DFT results

compound  space group  functional  λ⟨ω²⟩ [meV²]  logarithmic average phonon frequency ω_log [meV]
Al1 Cl3 La3  Pm-3m, #221  PBEsol  48  14.0
In8 Ir1 Yb2  P4/mmm, #123  PBEsol  30  9.7